Simulation summary

formula, space group, case, theory, mean G₀W₀ electron effective mass [m_e]
spinel cadmium aluminum oxide, "Fd-3m, #227", "start: r²SCAN, carriers: electrons", "G₀W₀@r2SCAN, with spin-orbit coupling where it matters, averaged at 300 K, over all directions", 0.34